Within DFT (r2SCAN), V2Rh3Pt4 in C2/m is found to have a mean Bader basin volume V_Bader of V of 9.1 Å3, a mean Bader basin volume V_Bader of Rh of 14.4 Å3 and a mean Bader basin volume V_Bader of Pt of 16.7 Å3.
Within DFT (r2SCAN), Au2GeBi in Pmmn is found to have a formation enthalpy of 0.05 eV atom⁻¹.
Within HSE03, Mg5S4Se in R3m is found to have an average volume per atom of 23.4 Å3/atom.
Within DFT (r2SCAN), Nb2Mn3Ru in C2/m is found to have an average volume per atom of 14.9 Å3/atom.
Pd2AuF11 in Ibam was studied in r2SCAN+rVV10, where its hole mass along the a-axis equals 6.2 m0, its m_h* along b equals 9.1 m0 and its c-axis hole effective mass equals 42 m0.
Within DFT (LDA), WTiS2Se2 in P-6m2 is found to have a N(E) within ~0.2 eV of E_F of 0.385 states/eV per atom.
Eu2RhH7 in C2/c was studied in DFT (r2SCAN), where its PDOS(E_F) of europium 5d orbitals per eV per atom of Eu equals 0.030, its PDOS(E_F) of europium 4f orbitals per eV per atom of Eu equals 0.48, its PDOS(E_F) of rhodium 4d orbitals per eV per atom of Rh equals 0.028 and its PDOS(E_F) of hydrogen 1s orbitals per eV per atom of H equals 0.003.
Within DFT (r2SCAN), Ba5AgAu2 in I4/mcm is found to have a V_zz(Ag) of -5.89 ×10²¹ V/m² and an Ag-site field-gradient asymmetry parameter of 0.00.
MgTiRuIr in F-43m was studied in DFT (r2SCAN) (remark: without LO-TO splitting), where its maximum zone-center phonon frequency (no LO-TO splitting) equals 347 1/cm.
Within DFT (r2SCAN), LaAu3F12 in R-3c is found to have a 11 component of the elastic stiffness tensor in Voigt notation of 67.4 GPa, a 12 component of the elastic stiffness tensor in Voigt notation of 28.0 GPa, a 13 component of the elastic stiffness tensor in Voigt notation of 28.0 GPa, a 33 component of the elastic stiffness tensor in Voigt notation of 29.9 GPa, a 44 component of the elastic stiffness tensor in Voigt notation of 7.5 GPa and a 14 component of the elastic stiffness tensor in Voigt notation of 4.0 GPa.
A chemically disordered alloy of MnxSc1−xIrSi (x = 0.75) in Pnma was studied in DFT (r2SCAN), where its formation enthalpy equals -0.83 eV atom⁻¹.
Within DFT (r2SCAN), SrNi2Sn2 in C2/m is found to have a spectral width of the hyperbolic regime of 0.00 eV and a ⟨ε_2^inter⟩ (800–2500 nm) of 26.